Calculated properties

CrVO4-type InPO₄; r²SCAN; energy above hull (E_hull): 53 meV/atom; atomisation energy per atom: 5.06 eV atom⁻¹; ρ_calc: 4.75 g cm⁻³ [experimental value: density = 4.828 g/cm³ (orthorhombic)]
NaHg2O2I (P6222), electrons; r²SCAN + SOC; 300 K Seebeck coefficient when doped to 1e+18 carriers per cubic centimeter: -402 μV/K; 300 K Seebeck coefficient when doped to 1e+19 carriers per cubic centimeter: -211 μV/K; 300 K Seebeck coefficient when doped to 1e+20 carriers per cubic centimeter: -70 μV/K